Ga3LaMg [I-4m2] by r2SCAN (remark: metallic, and in good metals electrons carry most of the heat) -> bulk modulus divided by modulus of rigidity 1.75, longitudinal sound velocity v_L 4.49 km/s, shear-wave speed c_s 2.56 km/s, mean sound velocity v_m 2.84 km/s, Debye temperature (Θ_D) 306 K, amorphous limit of the lattice thermal conductivity 0.70 W m⁻¹ K⁻¹